Within r2SCAN, cubic Be1 Cd3 S4 [P-43m, cubic] is found to have a bulk modulus of 68 GPa.

Within r2SCAN, monoclinic Cd7 H2 O22 P4 Se2 [P21/c, monoclinic] is found to have an occupation n_4d per Cd atom of 9.9, a normalized first moment of the occupied Cd 4d projected density of states about the VBM of -6.28 eV, an occupation n_1s per H atom of 0.4, a normalized first moment of the occupied H 1s projected density of states about the VBM of -7.81 eV, an occupation n_3p per P atom of 1.1 and a normalized first moment of the occupied P 3p projected density of states about the VBM of -5.08 eV.

Within r²SCAN+rVV10, amorphous Sn63In24Ga13 oxide (remark: a learned potential made the glass) is found to have a specific mass of 6.45 g cm⁻³.

Within optPBE-vdW, a neutral Xe interstitial in SrLaCu2As2 [P-3m1] (24-atom cell, from the pure elements) (remark: doubtful: it includes the strain energy of another functional's geometry) is found to have a defect formation energy of 7.0 eV.